First-principles data

Formula	Symmetry	System	Method	Remark	Result
SrPt$_2$Zn$_3$	P6/mmm	-	r2SCAN	metallic, and in good metals electrons carry most of the heat	bulk over shear modulus 2.96; longitudinal sound speed 3.89 km/s; transverse sound speed 1.88 km/s; mean sound speed 2.11 km/s; Debye temperature 238 K; minimum lattice thermal conductivity 0.61 W/(m K)
SrGeF	R-3m	(11-20) surface, 4.1 Å film	HSE06	-	surface ionization energy 3.72 eV
(0001)-oriented BaAlGe surface	P$\bar{6}$m2	top layer Ba, then AlGe	r2SCAN	-	work function 2.68 eV
AgAlGeO$_4$	I$\bar{4}$	hole carriers	r2SCAN with spin–orbit coupling	-	highest power factor over relaxation time (300 K) 21 ×10¹⁰ W/(m K² s); highest power factor over relaxation time (600 K) 24 ×10¹⁰ W/(m K² s); highest power factor over relaxation time (900 K) 21 ×10¹⁰ W/(m K² s)
Gd$_{15}$Cu$_{16}$VO$_{48}$	R3	-	HSE06	-	energy of formation -1.91 eV per atom
Sr$_2$MgAu$_4$Sn$_3$	P$\bar{4}$m2	-	r2SCAN	-	volume 24.6 Å³ per atom
(101)-oriented Sc$_4$AgZn surface	P4/mmm	9.4 Å thick film	WC	-	work function 2.42 eV
Hf3Zr3CoAl2	P-62m	-	r2SCAN	-	hydrostatic bulk modulus 114 GPa
TiNi4Ag	F-43m	at 10 GPa	r2SCAN	-	reflectance at 589 nm 61.76 %; refractive index at 589 nm 2.851; extinction coefficient at 589 nm 3.872; refractive index at 193 nm 1.002; extinction coefficient at 193 nm 1.957
InSb$_2$S$_4$F	C2/m	-	r2SCAN with spin–orbit coupling	-	undoped conductivity over relaxation time (900 K) 0.0011 ×10¹⁸ per Ω m s
Er$_5$Ru$_{19}$P$_{12}$	P$\bar{6}$2m	-	r2SCAN	-	mean Bader basin volume (Er) 14.3 Å³; mean Bader basin volume (Ru) 15.4 Å³; mean Bader basin volume (P) 13.6 Å³
Er3CuSnS7	P63	S vacancy, site 6c at 0.08 0.56 0.25	r2SCAN with HSE06 band edges	further charges may be stable; 4f levels left out	transition level above valence band (+2/0) 0.74 eV; transition level below conduction band (+2/0) 1.74 eV
(001)-oriented FrGaS$_2$ surface	C2/c	8.2 Å thick film	TASK	-	surface electron affinity 1.24 eV
RbAgFeCl$_5$	C2/c	-	HSE06	-	calculated band gap 1.88 eV
2H-MoS$_2$	P6$_3$/mmc	Nb$_{\mathrm{Mo}}$-N$_{\mathrm{S}}$ pair	HSE06	shallow levels aren't counted	highest stable charge 0 e; lowest stable charge -2 e
Tm$_2$ReB$_6$	Pbam	-	r2SCAN	-	states at Fermi level with spin-orbit coupling 0.18 per eV per atom
Bi$_{12}$O$_{16}$F$_5$	P$\bar{1}$	-	r2SCAN	-	elastic constant (C24) 6.9 GPa; elastic constant (C25) -2.4 GPa; elastic constant (C26) -11.7 GPa; elastic constant (C34) 4.8 GPa; elastic constant (C35) -4.2 GPa; elastic constant (C36) -5.7 GPa
Sr$_2$HfZn	Cmcm	-	r2SCAN	the magnetic order is undecided	largest atomic moment 0.08 μB; magnetisation 0.02 T; size of the spin polarisation at Fermi level 10 %
RbGdW$_2$O$_8$	C2/c	-	r2SCAN+U+rVV10	the magnetic order is undecided	net moment 0.00 μB per atom
Y$_6$GaAs$_2$Se$_3$	C2/m	-	r2SCAN	-	interband ε2 (3 eV) 7.6; interband ε2 (5 eV) 7.1
BiGa$_2$SbO$_8$	Cmmm	-	r2SCAN	-	electron mass (along a) 0.16 m_e; electron mass (along c) 0.19 m_e; electron mass (along b) 0.22 m_e
Ca$_8$In$_2$Si	Immm	-	r2SCAN	-	electrons per atom (filled shells, In 5s) 1.6; band centre from the Fermi level (filled shells, In 5s) -5.32 eV; electrons per atom (filled shells, In 5p) 4.0; band centre from the Fermi level (filled shells, In 5p) -1.24 eV; electrons per atom (filled shells, Si 3p) 4.3; band centre from the Fermi level (filled shells, Si 3p) -2.00 eV
Sc$_2$Au$_4$ZnGa	R$\bar{3}$m	-	PET-OMat-S (machine-learned potential)	-	energy of formation -0.63 eV per atom
Ca$_2$CrVO$_6$	P2$_1$/c	-	r2SCAN+U	-	elastic constant (C46) 3.5 GPa